Compound & Space group & Case & Theory & Result \\
\hline
GeS6Ti2Zn & #74 & - & PET-MAD, harmonic, on a structure that the potential relaxed and DFT didn't & first phononic band gap edge ratio from a machine-learned interatomic potential (upper/lower, 1 when there is no gap) 1; zero-point energy from a machine-learned potential 38.4 meV per atom; vibrational entropy at 298 K by a learned potential 294 J/(mol K) \\
NY5 & #166 & - & r²SCAN & lattice vibrational entropy at 50 K 24.0 J/(mol K); lattice vibrational entropy at 100 K 76.8 J/(mol K); lattice vibrational entropy at 200 K 158.4 J/(mol K); lattice vibrational entropy at 298 K 213.0 J/(mol K); lattice vibrational entropy at 600 K 313.8 J/(mol K); lattice vibrational entropy at 1000 K 389.4 J/(mol K) \\
Hf6Sb2V & #189 & at 6 GPa & PBEsol+DMFT & electronic specific heat coefficient 16.632 mJ/(mol K²) \\
Ac3Ga5O14Pb & #150 & - & r²SCAN & lattice vibrational entropy at 50 K 55 J/(mol K); lattice vibrational entropy at 100 K 166 J/(mol K); lattice vibrational entropy at 200 K 368 J/(mol K); lattice vibrational entropy at 298 K 534 J/(mol K); lattice vibrational entropy at 600 K 881 J/(mol K); lattice vibrational entropy at 1000 K 1162 J/(mol K) \\
Au2Ba6Zn & #69 & - & r2SCAN+rVV10 & hull distance 0.0 meV per atom; cohesive energy 2.92 eV/atom; Fermi-level density of states 0.93 per eV per atom; bare electronic specific heat coefficient γ 19.62 mJ/(mol K²); density 5.76 g/cm³; energy of formation including the spin-orbit interaction -0.397 eV/atom \\
CaO4Y2 & #63 & - & r²SCAN & heat capacity at constant volume (50 K) 20.3 J/(mol K); heat capacity at constant volume (100 K) 60.2 J/(mol K); heat capacity at constant volume (200 K) 119.0 J/(mol K); heat capacity at constant volume (298 K) 144.2 J/(mol K); heat capacity at constant volume (600 K) 165.9 J/(mol K); heat capacity at constant volume (1000 K) 171.5 J/(mol K) \\
AgCu2PdF8 & C2/m & - & r2SCAN+U & hull distance 50 meV per atom; Fermi-level density of states 0.24 per eV per atom; bare electronic specific heat coefficient γ 6.8 mJ/(mol K²); density 5.28 g/cm³ \\
PdSe & #131 & at 6 GPa & PBEsol+DMFT & electronic specific heat coefficient 0.778 mJ/(mol K²) \\